formula; symmetry; theory; result
TiRuIrGa; F-43m, no. 216; DFT-r2SCAN; "energy above hull 0.0 meV/atom; cohesive energy 6.12 eV/atom; density 12.19 g/cm³; formation energy with spin-orbit coupling -0.873 eV/atom"
Ca2LaRuO6; Pc, no. 7; DFT-r2SCAN; "energy above hull 0.0 meV/atom; cohesive energy 5.86 eV/atom; density 5.22 g/cm³"